Ca2PdO4 (space group Pbam), (110) surface, ending in Ca over O and O / r2SCAN / filled surface states above valence top: 0.59 eV / tensile surface stress averaged over directions: 0.3 N/m
La2 S2 Te1 (space group No. 164) / PET-OMat-S (machine-learned potential) / bulk modulus: 53 GPa
Ca1 Cd3 Cl12 Rb4 (space group No. 229) / r²SCAN+rVV10 shifted to the HSE06 gap / refractive index at long wavelengths: 1.72 / electronic permittivity: 2.95 / refractive index at 589 nm: 1.74 / Abbe number: 37 / onset of direct absorption at 1 per μm: 4.89 eV / calculated onset above band gap: 0.72 eV
Pd4 Sb1 Zr1 (space group No. 65) / r2SCAN / mean Bader charge (Zr): 1.74 e / mean Bader charge (Pd): -0.52 e / mean Bader charge (Sb): 0.35 e
Bi2 Sr3 (space group No. 148), absolute temperature 300 K / r²SCAN+rVV10 / frequency below which heat is carried (50%): 25 cm-1 / frequency below which heat is carried (90%): 68 cm-1
CdHg2TeSSe (space group P21) / Stillinger-Weber (force field) (remark: without LO-TO splitting) / top optical phonon: 342 cm-1
Ba1 F6 Si1 (space group No. 225) / HSE06+BSE / binding energy of the lowest direct exciton: 2.042 eV / refractive index at 589 nm with excitons: 1.384
Ce1 In2 Li4 Y1 (space group No. 123) / PBEsol / density: 5.057 g/cm³ / mean distance to the nearest neighbour: 2.957 Å / lattice constant a: 4.839 Å / lattice constant c: 6.823 Å / mean distance from the Li site to its 14 nearest neighbours: 3.156 Å
CaZnFe(AsO4)2(O2) (space group P-1), (010) surface, ending in O over Fe (out of CaFe) and O, from the bulk band edges / r²SCAN+U / surface ionization energy: 7.46 eV
Cu1 Ga1 U1 (space group No. 189) / r2SCAN / volume: 18.4 Å³/atom
Mo1 O6 Pb1 Se1 (space group No. 2) / r2SCAN / electron mass (at 3° from b): 0.75 m_e / electron mass (at 3° from a): 1.4 m_e
Ga1 Mo2 Na1 O8 (space group No. 15) / r2SCAN / electron density of states mass: 3.2 m_e / effective density of conduction states at 300 K: 1.4e+20 per cm³ / distance to the next conduction band: 0.00 eV / hole mass: 7.9 m_e / hole density of states mass: 7.1 m_e / effective density of valence states at 300 K: 4.7e+20 per cm³
Sc3 Se4(100) slab (space group No. 12), terminated by a half-occupied layer of Sc, with 2 Se beneath / r2SCAN / surface energy: 0.78 J/m2
Hf3 Te8 Ti1 (space group No. 166) / vdW-DF3-opt2 (remark: doubtful: it includes the strain energy of another functional's geometry) / energy of formation: -0.77 eV/atom
Ga2 S1 Te1 (space group No. 186), at p = 1 GPa / PET-OMat-S+D3(BJ) (machine-learned potential) (remark: without LO-TO splitting) / top optical phonon: 309 cm-1
Hf1 P2 S6 (space group No. 84), absolute temperature 300 K / r2SCAN / lattice thermal conductivity: 1.4 W/(m K) / isotopically pure lattice thermal conductivity: 1.4 W/(m K) / lattice thermal conductivity in 100 nm grains: 0.93 W/(m K) / lattice thermal diffusivity: 0.99 mm²/s / isochoric heat capacity: 1.44 MJ/(m³ K) / heat capacity weighted anharmonic linewidth percent of frequency: 4.0
Au1 P1 Sr2 (space group No. 11) / r²SCAN + spin-orbit coupling (remark: The undoped crystal's own electrons and holes change the coefficient by 10 μV/K or more up to 10¹⁹ per cm³ at 900 K, and the second set's often at heavier doping and lower temperature too. Those values hang on the gap, and on giving electrons and holes the same relaxation time. r2SCAN usually makes a gap too narrow. HSE06 gives these bands a gap of 1.18 eV) / undoped Seebeck coefficient (best conducting, 600 K): -637 μV/K / undoped Seebeck coefficient (best conducting, 900 K): -463 μV/K / undoped Seebeck coefficient (second, 600 K): 98 μV/K / undoped Seebeck coefficient (second, 900 K): 133 μV/K / undoped Seebeck coefficient (third, 600 K): 128 μV/K / undoped Seebeck coefficient (third, 900 K): 11 μV/K
LaCrO4 (space group I41/amd) / HSE06 / electronic permittivity: 3.91 / refractive index: 1.98 / birefringence: 0.194 / reflectance below the gap: 0.108 / electronic polarisability: 10.6 Å³ per formula unit
C7H13BCl3NTi (space group P21) / r²SCAN+rVV10 / quadrupole coupling size (Ti): 13.1 MHz / highest NQR line (Ti): 2.59 MHz / field gradient Vzz (B): 2.92 ×10²¹ V/m² / field gradient's asymmetry (B): 0.74 / quadrupole coupling size (B): 2.86 MHz / highest NQR line (B): 1.56 MHz
Fr1 O3 Sb1 (space group No. 148) / r²SCAN+rVV10 / distance to the next valence band: 0.00 eV
C34H42N6NiS4 (space group No. 2) / r²SCAN+rVV10 (remark: doubtful: the cell isn't fully relaxed) / calculated band gap: 0.63 eV
Al1 Ga1 In6 N8 (space group No. 156), neutral interstitial nitrogen (N_i), 32 atoms per supercell / r2SCAN / largest shift of a host atom: 0.521 Å
Cu2 Dy1 Si2 (space group No. 139) / r²SCAN with the coupling to phonons / Sommerfeld coefficient γ in r2SCAN: 3.30 mJ/(mol K²)
Ba1 Ir1 O5 (space group No. 2) / r2SCAN / mean electron mass: 3.30 m_e
As1 Ba1 O6 Ta1 (space group No. 149) / r2SCAN / volume: 14.7 Å³/atom
Ba6 Lu2 O18 W3 (space group No. 166) / r2SCAN / elastic constant (C11): 235 GPa / elastic constant (C12): 79.9 GPa / elastic constant (C13): 71.6 GPa / elastic constant (C33): 196 GPa / elastic constant (C44): 50.9 GPa / elastic constant (C14): -5.4 GPa
Cu1 Hf2 La1 P4 (space group No. 63) / r2SCAN / permittivity at 633 nm (ε1): 17 / permittivity at 633 nm (ε2): 20
Ce1 K2 La1 S4 (space group No. 10) / r²SCAN+rVV10 / field gradient Vzz (La): 5.98 ×10²¹ V/m² / field gradient's asymmetry (La): 0.07 / quadrupole coupling size (La): 29.8 MHz / highest NQR line (La): 6.38 MHz
La2MgAu3Zn4 (space group P-4m2) / r2SCAN / field gradient Vzz (La): 7.13 ×10²¹ V/m² / field gradient's asymmetry (La): 0.33 / quadrupole coupling size (La): 35.5 MHz / highest NQR line (La): 7.53 MHz / field gradient Vzz (Mg): -1.02 ×10²¹ V/m² / field gradient's asymmetry (Mg): 0.00
Ir2 Se3 Te3(13-41) slab (space group No. 148) / r²SCAN+rVV10 / surface energy: 0.18 J/m2
Ba2 Nb1 O6 Zn1 (space group No. 225) / r2SCAN / volume: 13.6 Å³/atom
C6 Fe1 Mn1 N6 Rb2 (space group No. 225) / SevenNet-0 (machine-learned potential) / shear modulus (Hill average): 9.21 GPa / Young's modulus (Hill average): 26.57 GPa / elastic constant C11: 111.8 GPa / elastic constant C12: 59.62 GPa / elastic constant C44: 3.76 GPa / Poisson's ratio (Hill average): 0.443